Computed values

compound	space group	theory	remark	result
La5Ru2Sn	I4/mcm	r2SCAN	-	imaginary part of the interband dielectric function at 3 eV 16; imaginary part of the interband dielectric function at 5 eV 6.0
Nb2Ta2W	I4mm, tetragonal	HSE06	doubtful: it includes the strain energy of another functional's geometry	ΔH_f -0.02 eV per atom